DFT results

β-BiTaO4 by r2SCAN → bulk modulus 102 GPa
YMgCo4 (F-43m, #216) by r2SCAN → log moment slope with log volume 0.88, hydrostatic bulk modulus 120 GPa
LiCe2HfS5 (Cmc21, #36) by r2SCAN → energy of formation -2.1 eV per atom
Hf4NiZn (P4/mcc, #124) by r2SCAN → interband ε2 (3 eV) 11, interband ε2 (5 eV) 6.8
Rb2HfF6 (P42/mnm) by r2SCAN → hole mass (in the ab plane) 31 m_e
Sr2GaSiP (P21/m, #11), vacancy on the Si sublattice, in the growth limit that most favours this defect by r²SCAN+rVV10 with HSE06 band edges (remark: further charges may be stable) → formation energy with Fermi level in mid gap 1.58 eV
cubic LaNi2(111)/cubic AlSb(111)B stack, fit 2 by r²SCAN+rVV10 with HSE06 band edges (remark: this method failed a lab check: a barrier's change between two metals on one substrate) → electron barrier 0.623 eV, hole barrier 0.931 eV
hexagonal MgTe(10-10) grown on tetragonal TeO2(100) by r²SCAN+rVV10 with HSE06 band edges → valence offset (film less substrate) 1.54 eV, conduction offset (film less substrate) 0.524 eV
ThSc2 (R-3m, #166) by r2SCAN → electrons per atom (filled shells, Th 6d) 3.3, band centre from the Fermi level (filled shells, Th 6d) -1.56 eV, electrons per atom (filled shells, Th 5f) 0.5, band centre from the Fermi level (filled shells, Th 5f) -0.71 eV, electrons per atom (filled shells, Sc 3d) 1.7, band centre from the Fermi level (filled shells, Sc 3d) -0.88 eV
Ti6Si2C (P-62m, #189) by r2SCAN → energy of formation -0.7 eV per atom
CsTl2AgCl4 (Cmcm, #63) by HSE06 → calculated least direct gap 3.72 eV, calculated band gap with spin-orbit coupling 3.59 eV, calculated least direct gap with spin-orbit coupling 3.60 eV
Ca5Cu2Ir2O12 (P1, #1) by r²SCAN+U → nearest neighbours (Ir–O) 1.89 Å, nearest neighbours (Cu–O) 1.94 Å, nearest neighbours (Ca–O) 2.28 Å
InGa2AsSb2 (Pm, #6) by SOGGA11 → calculated gap between filled and empty levels 0.000 eV
TaW3Ru2 (Cmm2, #35) by HISS → calculated band gap 0.0 eV
AgCd2GaS4 (Pmn21) by r²SCAN + spin-orbit coupling → undoped Seebeck coefficient with scattering by density of states (900 K) -862 μV/K
AgAsS (Pnma, #62) by r²SCAN+rVV10 → bulk modulus 57 GPa